Calculated properties

With DFT-r2SCAN, we obtain for La3Ni4In4 [Immm] a plasma frequency of 3.19 eV, a rms Fermi velocity of 3.90 ×10⁵ m/s, a resistivity times mean free path of 19.6 ×10⁻¹⁶ Ω m², a lowest plasma frequency of 2.52 eV, a highest plasma frequency of 3.94 eV and a resistivity times mean free path along best axis of 13.3 ×10⁻¹⁶ Ω m². Calculations on orthorhombic Ga3InNAs3 [Pmm2] with MS-PBEl yield a theoretical band gap of 0.00 eV. Calculations on tetragonal ErCu2PuO2S2 [P4mm] with DFT-r2SCAN yield a volume of 15.3 Å³ per atom. Calculations on nickel replacing zinc (NiZn) in orthorhombic Dy2ZnS4 [Pnma] with r2SCAN with HSE06 band edges yield a unpaired electrons (charge +1) of 3, a unpaired electrons (charge 0) of 2, a unpaired electrons (charge -1) of 1 and a unpaired electrons (charge -2) of 0.00. Calculations on rhombohedral Cu6Zn8Ga [R-3] with DFT-r2SCAN yield an interband ε2 (3 eV) of 13 and an interband ε2 (5 eV) of 5.3. With DFT-r2SCAN, we obtain for orthorhombic FeNiPt [Amm2] (remark: metallic, and in good metals electrons carry most of the heat) a bulk over shear modulus of 2.70, a longitudinal sound speed of 4.87 km/s, a transverse sound speed of 2.43 km/s, a mean sound speed of 2.72 km/s, a Debye temperature of 346 K and a minimum lattice thermal conductivity of 0.99 W/(m K). Calculations on tetragonal Y12In3Al [P4/mmm] with DFT-r2SCAN yield a plasma frequency of 2.47 eV, a rms Fermi velocity of 3.14 ×10⁵ m/s, a resistivity times mean free path of 28.4 ×10⁻¹⁶ Ω m², a lowest plasma frequency of 2.31 eV, a highest plasma frequency of 2.54 eV and a resistivity times mean free path along best axis of 26.6 ×10⁻¹⁶ Ω m². With DFT-r2SCAN, we obtain for orthorhombic Be3In2O4 [Cmm2] a density of 5.10 g/cm³, an energy above competing phases of 50 meV/atom, a cohesive energy of 5.34 eV/atom and a states at Fermi level of 0.04 per eV per atom.